{"compound": "α-niobium(IV) oxide", "method": "PBEsol+DMFT", "largest lasting moment of a d shell in the paramagnet [μB]": 0.006, "largest instantaneous moment of a d shell [μB]": 1.397}
{"compound": "rhombohedral RuNaF₆", "space_group": "R-3, #148", "system": "+1% biaxial (0001) strain at constant perpendicular cell length", "method": "PBEsol+DMFT", "largest lasting moment of a d shell in the paramagnet [μB]": 2.561, "largest instantaneous moment of a d shell [μB]": 2.800}
{"compound": "trigonal Fe₃Mn₈Nb", "space_group": "P3m1, #156", "system": "with the lattice vectors of NbMn₈Ru₃", "method": "PBEsol+DMFT", "largest lasting moment of a d shell in the paramagnet [μB]": 1.419, "largest instantaneous moment of a d shell [μB]": 2.264, "mass enhancement of the quasiparticles": 2.058}
{"compound": "monoclinic MoSnS₄", "space_group": "P2/m, #10", "method": "PBEsol+DMFT", "largest lasting moment of a d shell in the paramagnet [μB]": 0.441, "largest instantaneous moment of a d shell [μB]": 1.869, "mass enhancement of the quasiparticles": 1.254}
{"compound": "orthorhombic Cr₂OTeCl₂", "space_group": "Pmmn, #59", "system": "external pressure of 1 GPa", "method": "PBEsol+DMFT", "largest lasting moment of a d shell in the paramagnet [μB]": 4.019, "largest instantaneous moment of a d shell [μB]": 4.119}
{"compound": "monoclinic ZnRh₂Ba", "space_group": "C2/m, #12", "method": "PBEsol+DMFT", "largest lasting moment of a d shell in the paramagnet [μB]": 0.107, "largest instantaneous moment of a d shell [μB]": 1.099, "mass enhancement of the quasiparticles": 1.234}
{"compound": "orthorhombic VTa₂B₄", "space_group": "Immm, #71", "method": "PBEsol+DMFT", "largest lasting moment of a d shell in the paramagnet [μB]": 0.207, "largest instantaneous moment of a d shell [μB]": 1.785, "mass enhancement of the quasiparticles": 1.136}
{"compound": "monoclinic Cu₆PtNiIrCo", "space_group": "Pm, #6", "system": "superlattice, 1/1 stacking", "method": "PBEsol+DMFT", "largest lasting moment of a d shell in the paramagnet [μB]": 0.950, "largest instantaneous moment of a d shell [μB]": 1.650, "mass enhancement of the quasiparticles": 1.861}
{"compound": "tetragonal GaNb₂Hf₂", "space_group": "I4/mmm, #139", "method": "PBEsol+DMFT", "largest lasting moment of a d shell in the paramagnet [μB]": 0.118, "largest instantaneous moment of a d shell [μB]": 1.734, "mass enhancement of the quasiparticles": 1.055}
{"compound": "tetragonal RhRb₃O₄", "space_group": "I4/mmm, #139", "system": "[100] axis strained uniaxially by -2%", "method": "PBEsol+DMFT", "remark": "doubtful: the differences between the cells may be largely numerical noise or rounding", "largest lasting moment of a d shell in the paramagnet [μB]": 0.454}
{"compound": "NiPt3Au4", "space_group": "R-3m", "method": "PBEsol+DMFT", "largest lasting moment of a d shell in the paramagnet [μB]": 0.617, "largest instantaneous moment of a d shell [μB]": 1.031}
{"compound": "orthorhombic VZrS₂", "space_group": "Pmma, #51", "method": "PBEsol+DMFT", "largest lasting moment of a d shell in the paramagnet [μB]": 1.799, "largest instantaneous moment of a d shell [μB]": 2.482, "mass enhancement of the quasiparticles": 3.208}